First-principles data

| formula | space group | case | method | remark | result |
|---|---|---|---|---|---|
| Zr2Ga | I4/mcm | (001)-oriented surface | r2SCAN meta-GGA | - | vacuum work function 4.46 eV |
| K3Tl2AgCl6 | C2/m | - | r2SCAN+rVV10 | - | barycentre of the filled part of the Ag 4d band referenced to the valence band edge E_v -1.23 eV; chlorine 3p occupation number per atom 5.6; barycentre of the filled part of the Cl 3p band referenced to the valence band edge E_v -1.85 eV |
| Ca2GeS4 | Ama2 | - | r2SCAN meta-GGA | has imaginary modes; without LO-TO splitting | highest optical phonon frequency at Γ 409 cm-1 |
| YSc2GaO | P4/mmm | - | r2SCAN meta-GGA | - | formation energy -1.58 eV/atom |
| TiTaIn2 | P4/mmm | - | r2SCAN meta-GGA | - | shear modulus of elasticity 61.0 GPa; Young's modulus 156 GPa; Poisson's ratio (μ) 0.28; crystal density 9.91 g/cm^3; B 117 GPa; universal anisotropic index 1.3 |
| Mn8O21 | P-1 | - | r2SCAN+U | - | distance to the convex hull 421 meV atom⁻¹; crystal density 3.40 g/cm^3 |
| copper selenite | P2_1/c | - | r2SCAN+rVV10 | - | distance to the convex hull 18 meV atom⁻¹; atomization energy per atom 3.89 eV/atom; crystal density 4.73 g/cm^3 |
| tricalcium tungstate | R-3 | O(i), under the most favorable growth conditions for the defect | r2SCAN with HSE06 band edges | further charges may be stable | E_form at the VBM (q = +1) 0.74 eV; E_form at the VBM (q = 0) 2.20 eV; E_form at the VBM (q = -1) 5.34 eV; E_form at the VBM (q = -2) 8.31 eV |
| SrYPt2As2 | P6_3/mmc | - | r2SCAN meta-GGA | - | wavelength at the reflectance minimum 430 nm; reflectance at the dip minimum 28 % |
| Mg2GeSe4 | Pnma | Ge vacancy | r2SCAN with HSE06 band edges | further charges may be stable | no. of unpaired electrons for defect charge +2 0.00; no. of unpaired electrons for defect charge +1 1; no. of unpaired electrons for defect charge 0 0.00; no. of unpaired electrons for defect charge -3 1; no. of unpaired electrons for defect charge -4 0.00 |
| Li2Sr6Cr2ON8 | P-1 | - | r2SCAN meta-GGA | - | mean Li Bader volume 3.0 Å3; mean Sr Bader volume 17.6 Å3; mean Cr Bader volume 7.6 Å3; mean O Bader volume 18.4 Å3; mean N Bader volume 17.6 Å3 |
| C6H5FN2 | P-1 | at 4.5 GPa | r2SCANh | - | calculated direct band gap 4.201 eV |
| Tb2InGe2 | P4/mbm | - | r2SCAN meta-GGA | - | 11 component of the elastic stiffness tensor in Voigt notation 104 GPa; 12 component of the elastic stiffness tensor in Voigt notation 53.6 GPa; 13 component of the elastic stiffness tensor in Voigt notation 55.6 GPa; 33 component of the elastic stiffness tensor in Voigt notation 140 GPa; 44 component of the elastic stiffness tensor in Voigt notation 55.8 GPa; 66 component of the elastic stiffness tensor in Voigt notation 25.8 GPa |
| Sr2ZnSbP | P2_1/m | at 600 kelvin | r2SCAN+rVV10 | - | v_median of heat carriers along the axis of largest κ 1.6 km/s; median lifetime of phonons carrying heat along the best-conducting direction 3.9 ps |
| triclinic magnesium pyroborate | - | Ge(B), 2i position, fractional coordinates 0.16, 0.12, 0.83 | r2SCAN with HSE06 band edges | further charges may be stable | E_ZPL (hole capture, initial charge 0) 3.72 eV; E_rel (h⁺ capture at q = 0) 2.03 eV; average phonon energy for hole capture in charge state 0 57 meV; lower-bound Huang-Rhys factor for capture of a hole by the defect with charge 0 35.6; photoluminescence peak energy for radiative recombination of a valence-band hole with the defect in charge state 0 1.69 eV |
| Hf2Al3 | P4/m | - | r2SCAN meta-GGA | - | average Bader charge of Hf 0.69 e; average Bader charge of Al -0.46 e |